Simulation summary

Within DFT-r2SCAN, CrSnS2 (space group C2/m) is found to have a magnetization M of 0.00 Bohr magnetons per atom.

Within PET-MAD-S 1.6 (machine-learned potential), MoPt (space group P-6m2) is found to have a frequency of the lowest Γ-point optical mode (negative values denote imaginary frequencies) of 140.3 1/cm.